Calculated properties

We ran DFT (r2SCAN) on Zn3(AsO4)2·4H2O in P-1 and found that its electron DOS effective mass is 0.43 mₑ, its conduction band effective density of states N_c at 300 K is 7.1e+18 per cm³, its energy difference between the first and second conduction bands is 2.34 eV, its hole effective mass m_h* is 6.2 mₑ, its valence band DOS mass is 11 mₑ and its N_V (300 K) is 9.4e+20 per cm³.